β-NaFeO2, absolute temperature 600 K by r2SCAN+U → lattice thermal conductivity (a) 3.4 W/(m K), lattice thermal conductivity (b) 4.1 W/(m K), lattice thermal conductivity (c) 4.1 W/(m K)